Simulation summary

PbZrF6 [Cmme]
functional: DFT (r2SCAN)
remark: doubtful: two programs disagree under PBEsol
extinction coefficient at 193 nm: 0.258